formula & space group & theory & isotropic Migdal–Eliashberg critical temperature [K] \\
\hline
Mg6In2N & P4/mmm & isotropic Eliashberg theory in r2SCAN & 0.0 \\